First-principles data

Compound  Symmetry  System  Theory  Remark  Result
SnY5Te5  C2/m  recoil-free γ-ray resonance absorption by tin-119  r²SCAN+rVV10  -  Sn Mössbauer shift δ (w.r.t. CaSnO3 or SnO2) 1.85 mm/s; tin quadrupole splitting Δ -0.30 mm/s; Vzz at the Sn nucleus 3.68 ×10²¹ V/m²; Sn-site field-gradient asymmetry parameter 0.05
CaIr2P2  P3221  S on P's site, in the growth that favours it most  r²SCAN with HSE06 band edges  -  defect formation energy with EF halfway between the VBM and CBM 2.37 eV
In2TeS5  P1  -  WC  doubtful  effective mass of electrons 0.98 mₑ
amorphous Ge28As21Se51  -  -  r²SCAN+rVV10  a learned potential made the glass; its conductivities tend to be high  Cahill-Pohl lower limit to the thermal conductivity at room temperature 0.31 W/m·K; high-temperature k_min from the Cahill model 0.32 W/m·K; longitudinal sound velocity 2.51 km/s; transverse speed of sound 1.40 km/s
Sn3P4O14  P2_1/c  -  HSE06  -  theoretical direct band gap 4.86 eV; theoretical band-gap energy (incl. SOC) 4.80 eV; theoretical Eg^dir (with SOC) 4.86 eV
SnHg3STe3  Pmm2  -  PBEsol  -  formation energy -0.1 eV per atom
IrWNb6  Amm2  -  r2SCAN  -  density of states at the Fermi energy including spin-orbit interaction 0.52 per eV per atom; cohesive energy per atom with spin-orbit coupling (SOC) 6.74 eV per atom
Rh4AsP  P4/mmm  -  r2SCAN  -  interband ε2 averaged over 800–2500 nm 14